Within DFT (r2SCAN), TiAuGa (F-43m) is found to have a static dielectric constant of 26.0.

Within r2SCAN+rVV10, the (010) surface of Bi2ZnF12 (P-1) (ending in half a plane of F over Bi, half a plane of F and Zn) is found to have a half the trace of the surface stress tensor (tensile positive) of 0.3 N/m.

The (10-11) surface plane of CuIn (P6/mmm) (outermost layer 2 Cu, subsurface In) was studied in DFT (r2SCAN), where its work function equals 4.18 eV.

a-Si-B-Li-O (cation ratio Si:B:Li = 50:25:25) was studied in r2SCAN+rVV10 (remark: a learned potential made the glass), where its optical relative permittivity ε_opt equals 2.27 and its static dielectric constant (electronic + ionic) equals 5.29.

K3SmDy2S6 (C2/m) was studied in r2SCAN+rVV10, where its average electron effective mass equals 0.55 mₑ.

CsK2Mn(PO4)2 (C2/m) was studied in r2SCAN+U, where its phosphorus 3p occupation number per atom equals 1.1, its DOS-weighted average of E − E_VBM over occupied P 3p states equals -4.73 eV, its oxygen 2p occupation number per atom equals 5.1 and its DOS-weighted average of E − E_VBM over occupied O 2p states equals -2.54 eV.

Within BLYP, RuCu (P4mm) is found to have an atomic volume of 13.8 Å³ per atom.

Within PET-OMat-S (machine-learned potential), TlCoF6 (R-3) is found to have an elastic stiffness coefficient c44 of 39.00 GPa, a Voigt-Reuss-Hill Poisson ratio ν_VRH of 0.146, a longitudinal wave velocity of the polycrystalline aggregate of 3.041 km/s, a polycrystalline shear wave velocity of 1.959 km/s and a Debye temperature from elastic wave velocities of 268.3 K.

defect stannite HgIn2Te4 was studied in HSE06+D3, where its heat of formation equals -0.35 eV per atom.

Hf3TaC4 (R-3m) was studied in DFT (r2SCAN), where its bulk modulus B equals 269 GPa.

A H interstitial defect in Nb2O5 (P1) (growth conditions giving the lowest defect formation energy) was studied in r2SCAN with HSE06 band edges, where its midgap formation energy equals -1.11 eV.

Within r2SCAN+rVV10, Ba2TeSe (Pmmn) is found to have a bulk modulus B of 36 GPa.